First-principles data

compound & symmetry & case & method & remark & result \\
\hline
Sn4GeTe5 & R-3m & (11-20) surface, 4.4 Å film & HISS & - & calculated E$_g$ 1.10 eV \\
AlCaMgPt$_2$ & - & (100) thin film, slab thickness of about 10 Å & vdW-DF3-opt1 & - & work function 3.90 eV \\
AsBaNi$_2$Sb & P4/nmm & - & DFT-r2SCAN & - & density of states at the Fermi level 0.67 per eV per atom \\
BK$_3$P$_2$ (001) & C2/c & K-terminated, with P beneath, from the bulk band edges & DFT-HSE06 & - & surface electron affinity (EA) 0.21 eV \\
BiO$_3$Y & Pnma & - & DFT-r2SCAN & - & largest ω$_{LO}$ among the polar modes 610 cm^-1 \\
monoclinic Cu$_2$S$_3$Si & - & V$_{\mathrm{S}}$ defect, Wyckoff position 4a (0.37, 0.42, 0.12) & DD-RSH-CAM & further charges may be stable & (0/−1) level relative to the valence band maximum 2.21 eV; (0/−1) level's depth below the conduction band minimum 0.74 eV; (−1/−2) level relative to the valence band maximum 2.49 eV; (−1/−2) level's depth below the conduction band minimum 0.46 eV \\
Cu$_2$GeSTe$_3$Zn & Cm & mobile electrons & HSE06 + SOC & - & (PF/τ)_max (300 K, abs(S) ≥ 100 μV/K) 1.9 ×10¹⁰ W/(m K² s); (PF/τ)_max (600 K, abs(S) ≥ 100 μV/K) 11 ×10¹⁰ W/(m K² s) \\
Mn2Fe3Sb(PO4)6 & R3 & - & r²SCAN+U & - & Sb 5p electron count per atom (filled states) 1.1; occupied Sb 5p band centre relative to the VBM -7.65 eV; P 3p electron count per atom (filled states) 1.0; occupied P 3p band centre relative to the VBM -5.68 eV; O 2p electron count per atom (filled states) 5.1; occupied O 2p band centre relative to the VBM -3.50 eV \\
Ca6Au5Ge & Cmmm & - & DFT-r2SCAN & - & calcium 3d density of states at the Fermi energy per eV per calcium atom 0.43; gold 5d density of states at the Fermi energy per eV per gold atom 0.041; germanium 4s density of states at the Fermi energy per eV per germanium atom 0.022; germanium 4p density of states at the Fermi energy per eV per germanium atom 0.49 \\
GeLaPt$_2$Sb & P2$_1$/m & - & DFT-r2SCAN & - & Sb 5p electron count per atom (filled states) 3.4; barycentre of the filled part of the Sb 5p band referenced to the Fermi energy -4.09 eV \\
CuK$_2$O$_{12}$Pu$_3$ & C2/m & - & DFT-HSE06 & - & calculated minimum direct energy gap 2.29 eV \\
RhIr & R-3m & - & DFT-r2SCAN & - & Rh 4d electron count per atom (filled states) 8.1; barycentre of the filled part of the Rh 4d band referenced to the Fermi energy -3.32 eV; Ir 5d electron count per atom (filled states) 7.8; barycentre of the filled part of the Ir 5d band referenced to the Fermi energy -3.79 eV \\
Cu2MgZrSe4 & I-42m & - & r²SCAN+rVV10 & - & shear modulus 13 GPa; Young's modulus E 37 GPa \\
lithium hexafluoroplumbate & R3 & Mn$_{\mathrm{Li}}$ defect (site 1 of 2), substituted fraction x = 1/8 & DFT-r2SCAN & - & energy of substitution 0.20 eV \\
La2SiO5 & C2/c & - & DFT-r2SCAN & - & dominant Raman mode frequency 329 cm^-1; percent area of the most intense Raman band 9; Raman efficiency (strongest line) 35 ×10⁻⁹ per cm per sr; Raman efficiency (total) 380 ×10⁻⁹ per cm per sr; orientationally averaged clamped-ion permittivity 3.48 \\
BrInPbS$_2$ & P2$_1$/m & - & r²SCAN + SOC & - & valence-band spin splitting 0.00 meV; linear-in-k valence-band spin-splitting parameter 0.00 eV Å; spin splitting of the conduction band 0.00 meV; conduction-band spin-splitting constant α 0.00 eV Å \\
D03 AlCu$_3$ & - & ε_[111] = -0.75%, uniaxial & DFT-r2SCAN & - & calculated E$_g$ 0.00 eV \\
a-SiBAlO$_x$ (Si:B:Al = 38:34:28) & - & - & r²SCAN+rVV10 & a learned potential made the glass & density 2.188 g/cc; elastic modulus 54.5 GPa; mean number of nearest neighbours around a cation 3.72; average bond distance 1.596 Å; energy of formation -2.84 eV per atom \\
BaGeS$_2$ & Pm & - & PET-OMAD-S (machine-learned potential) & - & lowest optical-branch frequency at the BZ center (negative for an imaginary mode) 85.73 cm^-1 \\
Mg4Zr3 & I4/mmm & - & DFT-r2SCAN & - & optical dielectric constant (real part, 633 nm) -3.7; imaginary part of the dielectric function at 633 nm 24 \\
Zr3PtS4Se2Te2 & P1 & - & PET-OMat-S+D3(BJ) (machine-learned potential) & - & E$_{form}$ -1.10 eV per atom \\
Be$_3$Se$_4$Zn & P-43m & - & DFT-r2SCAN & - & Pugh's ratio B/G 1.61; speed of sound (longitudinal) 5.51 km s⁻¹; S-wave velocity V$_S$ 3.21 km s⁻¹; average sound speed v$_{avg}$ 3.56 km s⁻¹; Debye temp. 401 K; minimum lattice thermal conductivity 0.95 W m⁻¹ K⁻¹ \\
Sc4ZrIn3 & I4/mmm & - & DFT-r2SCAN & - & imaginary part of the interband dielectric function at 3 eV 11; imaginary part of the interband dielectric function at 5 eV 9.0 \\
Ca2PdPtZn & Imm2 & (110) surface, ending in half a plane of Zn over Ca & DFT-r2SCAN & - & isotropic surface stress f (tensile positive) 1.3 N/m \\